vdW-DF3-opt1 run on NbRh2Al (Fm-3m) finished: conventional cell volume = 237.2 Å³, number of formula units Z = 4, volume per atom = 14.82 Å³
PBEsol run on Ti₃Nb₃Al₂C₄ (P3m1) finished: volume of the unit cell (12 atoms) = 154.0 Å³